Calculated properties

Li4WO5 [P-1] | DFT-r2SCAN | vibrational contribution to the entropy at 50 K 8 J/(mol K) | vibrational contribution to the entropy at 100 K 31 J/(mol K) | vibrational contribution to the entropy at 200 K 98 J/(mol K) | vibrational contribution to the entropy at 298 K 163 J/(mol K) | vibrational contribution to the entropy at 600 K 310 J/(mol K) | vibrational contribution to the entropy at 1000 K 431 J/(mol K)
Ba3NiON2 [P4/mmm] | DFT-r2SCAN | vibrational contribution to the entropy at 50 K 32.2 J/(mol K) | vibrational contribution to the entropy at 100 K 89.6 J/(mol K) | vibrational contribution to the entropy at 200 K 177.8 J/(mol K) | vibrational contribution to the entropy at 298 K 237.3 J/(mol K) | vibrational contribution to the entropy at 600 K 351.4 J/(mol K) | vibrational contribution to the entropy at 1000 K 438.9 J/(mol K)
ordered YSb0.25As0.75 [Pm-3m] | PET-OMAD-S (machine-learned potential) | mean coefficient of linear thermal expansion at T = 300 K 11.03 ppm/°C | Grüneisen constant γ at 300 K 1.442 | heat capacity Cp at 300 K 48.52 J/(mol K) | S at 298.15 K 72.40 J/(mol K)
Ti4Fe2As3 [Amm2] | DFT-r2SCAN | energy above hull (E_hull) 47 meV atom⁻¹ | crystal binding energy relative to isolated atoms 4.83 eV per atom | D(EF) 0.43 per eV per atom | unenhanced Sommerfeld coefficient γ 9.09 mJ/(mol K²) | mass per unit volume 6.65 g/cm^3
Mn2TiSe4 [Cm] | DFT-r2SCAN | vibrational contribution to the entropy at 50 K 29.4 J/(mol K) | vibrational contribution to the entropy at 100 K 93.1 J/(mol K) | vibrational contribution to the entropy at 200 K 193.2 J/(mol K) | vibrational contribution to the entropy at 298 K 258.3 J/(mol K) | vibrational contribution to the entropy at 600 K 377.3 J/(mol K) | vibrational contribution to the entropy at 1000 K 465.5 J/(mol K)
Ga2IrO5 [C2/m] | PET-MAD, harmonic, at constant volume, on a structure that the potential relaxed and DFT didn't | harmonic vibrational heat capacity at T = 298 K using a machine-learning force field (MLFF) 144.8 J/(mol K)
In2SeMoO8 [Cmmm] | PBEsol+DMFT | Sommerfeld parameter γ 1.42 mJ/(mol K²)
Zr2Zn2Ga [P4/mbm] | DFT-r2SCAN | energy above hull (E_hull) 101 meV atom⁻¹ | crystal binding energy relative to isolated atoms 3.85 eV per atom | D(EF) 0.50 per eV per atom | unenhanced Sommerfeld coefficient γ 5.85 mJ/(mol K²) | mass per unit volume 7.11 g/cm^3